First-principles data

At the r2SCAN meta-GGA level, FrClF4 [C2/c] shows an upper limit of the phonon spectrum of 640 1/cm, a highest LO phonon frequency at Γ of 639 1/cm, a mean phonon frequency of 216 1/cm, an equivalent Debye temperature for the first phonon frequency moment of 414 K, a width of the largest phonon bandgap of 104 1/cm and a phonon zero-point energy E_ZP of 40.1 meV/atom. According to r2SCAN meta-GGA, Na6Sn2Zn [C2/m] (remark: may be too low, without LO-TO splitting) has an upper limit of the phonon spectrum of 243 1/cm. At the r2SCAN+rVV10 level, GaPSSe3 [P1] shows an upper limit of the phonon spectrum of 535 1/cm, a highest LO phonon frequency at Γ of 530 1/cm, a mean phonon frequency of 205 1/cm, an equivalent Debye temperature for the first phonon frequency moment of 394 K, a width of the largest phonon bandgap of 71 1/cm and a phonon zero-point energy E_ZP of 38.2 meV/atom. At the r2SCAN meta-GGA level, lanthanum oxyhydride [P4/nmm] shows an upper limit of the phonon spectrum of 1076 1/cm, a highest LO phonon frequency at Γ of 1071 1/cm, a mean phonon frequency of 445 1/cm, an equivalent Debye temperature for the first phonon frequency moment of 853 K, a width of the largest phonon bandgap of 223 1/cm and a phonon zero-point energy E_ZP of 82.7 meV/atom. At the r2SCAN meta-GGA level, GaNd3NiS7 [P63] shows an upper limit of the phonon spectrum of 391 1/cm, a highest LO phonon frequency at Γ of 391 1/cm, a mean phonon frequency of 193 1/cm, an equivalent Debye temperature for the first phonon frequency moment of 371 K, a width of the largest phonon bandgap of 33 1/cm and a phonon zero-point energy E_ZP of 35.9 meV/atom. According to r2SCAN meta-GGA, UFe4Al8 [I4/mmm] has an upper limit of the phonon spectrum of 402 1/cm, a mean phonon frequency of 243 1/cm, an equivalent Debye temperature for the first phonon frequency moment of 467 K, a width of the largest phonon bandgap of 0 1/cm, a phonon zero-point energy E_ZP of 45.2 meV/atom and a gravimetric heat capacity at constant volume (298 K) of 0.423 J g⁻¹ K⁻¹. At the r2SCAN meta-GGA level, AgO6Y3 [P-1] shows an upper limit of the phonon spectrum of 655 1/cm, a highest LO phonon frequency at Γ of 655 1/cm, a mean phonon frequency of 323 1/cm, an equivalent Debye temperature for the first phonon frequency moment of 620 K, a width of the largest phonon bandgap of 0 1/cm and a phonon zero-point energy E_ZP of 60.1 meV/atom. According to r2SCAN meta-GGA, AgRh(PO4)2 [P-1] (remark: may be too low, without LO-TO splitting) has an upper limit of the phonon spectrum of 1103 1/cm. At the r2SCAN meta-GGA level, H2NO3RbS [Pbca] shows an upper limit of the phonon spectrum of 3448 1/cm, a highest LO phonon frequency at Γ of 3448 1/cm, a mean phonon frequency of 783 1/cm, an equivalent Debye temperature for the first phonon frequency moment of 1501 K, a width of the largest phonon bandgap of 1731 1/cm and a phonon zero-point energy E_ZP of 145.6 meV/atom. At the r2SCAN meta-GGA level, CaH6IrNa [F-43m] shows an upper limit of the phonon spectrum of 2093 1/cm, a mean phonon frequency of 819 1/cm, an equivalent Debye temperature for the first phonon frequency moment of 1571 K, a width of the largest phonon bandgap of 783 1/cm, a phonon zero-point energy E_ZP of 152.3 meV/atom and a gravimetric heat capacity at constant volume (298 K) of 0.417 J g⁻¹ K⁻¹. According to r2SCAN meta-GGA, titanium nitride has an upper limit of the phonon spectrum of 601 1/cm, a mean phonon frequency of 393 1/cm, an equivalent Debye temperature for the first phonon frequency moment of 755 K, a width of the largest phonon bandgap of 209 1/cm, a phonon zero-point energy E_ZP of 73.2 meV/atom and a gravimetric heat capacity at constant volume (298 K) of 0.592 J g⁻¹ K⁻¹. When it is measured, the Debye temperature is 636 K (B1, calorimetric, computed per mole of metal atoms, not per mole of all atoms, low-temperature specific heat). According to r2SCAN+rVV10, CaSeO4·2H2O [C2/c] has an upper limit of the phonon spectrum of 3642 1/cm, a highest LO phonon frequency at Γ of 3642 1/cm, a mean phonon frequency of 812 1/cm, an equivalent Debye temperature for the first phonon frequency moment of 1557 K, a width of the largest phonon bandgap of 1769 1/cm and a phonon zero-point energy E_ZP of 151.0 meV/atom.